At the r2SCAN meta-GGA level, Pd4SrNa (F-43m, cubic) shows a Re(ε) at 633 nm of -7.5 and an imaginary part of the dielectric constant at a wavelength of 633 nm of 17.
At the r2SCAN meta-GGA level, GaIr2Sc (P4/mmm, tetragonal) shows a Re(ε) at 633 nm of 10 and an imaginary part of the dielectric constant at a wavelength of 633 nm of 23.
According to r2SCAN meta-GGA, Zn4RhNi3 (Pmmm, orthorhombic) has a Re(ε) at 633 nm of -7.3 and an imaginary part of the dielectric constant at a wavelength of 633 nm of 19.
According to r2SCAN meta-GGA, Ag3Mg4 (R-3, rhombohedral) has a Re(ε) at 633 nm of -20 and an imaginary part of the dielectric constant at a wavelength of 633 nm of 28.